BaMg₂P₂ (I4/mmm) was studied in DFT (PBEsol), where its 298.15 K entropy equals 152.90 J/(mol K).
B2PN (R3m) was studied in PET-OMAD-S (machine-learned potential), where its 298.15 K entropy equals 31.404 J/(mol K).
ordered ScSb₀.₅As₀.₅ (R3̄m) was studied in r2SCAN meta-GGA, where its 298.15 K entropy equals 65.42 J/(mol K).
VGe₂ (I4/mmm) was studied in r2SCAN meta-GGA, where its 298.15 K entropy equals 87.60 J/(mol K).
Within r2SCAN meta-GGA, GaB₂NSb₂ (P3m1) is found to have a 298.15 K entropy of 126.84 J/(mol K).
In the lab, NbN (phase not stated) at ambient pressure shows a standard entropy of 8.25 cal/(mol K) (298 K). WC-type NbN (P-6m2) (at 7.5 GPa) was studied in PET-OMAD-S (machine-learned potential), where its 298.15 K entropy equals 29.38 J/(mol K).
InScO₃ (R3c) was studied in PET-OMAD-S (machine-learned potential), where its 298.15 K entropy equals 97.65 J/(mol K).
IrCo₃Si₄ (R3) was studied in r2SCAN meta-GGA, where its 298.15 K entropy equals 179.76 J/(mol K).
RuRhGa₂ (P4/mmm) was studied in r2SCAN meta-GGA, where its 298.15 K entropy equals 127.52 J/(mol K).
Within r2SCAN meta-GGA, MoP (P6₃/mmc) is found to have a 298.15 K entropy of 46.76 J/(mol K).
CaMg₂BiAs (P3m1) was studied in r2SCAN meta-GGA, where its 298.15 K entropy equals 175.10 J/(mol K).
Within r2SCAN meta-GGA, BaN₂ (I4/mmm) is found to have a 298.15 K entropy of 82.32 J/(mol K).
TiNbCN (P4/mmm) was studied in DFT (PBEsol), where its 298.15 K entropy equals 65.24 J/(mol K).
As measured, CuGaO2 (R-3m) has a standard entropy of 83.3 J/(mol K) (298 K). 2H delafossite CuGaO₂ was studied in DFT (PBEsol), where its 298.15 K entropy equals 84.56 J/(mol K).
GeSi3 (P-6m2) was studied in r2SCAN meta-GGA, where its 298.15 K entropy equals 86.80 J/(mol K).
MgPbSSe (R3m) was studied in PET-OMAD-S (machine-learned potential), where its 298.15 K entropy equals 156.12 J/(mol K).